With r²SCAN, we obtain for Ag7 Cu1 (#139) a conventional cell volume of 265.3 Å³ and a number of atoms in the cell of 16.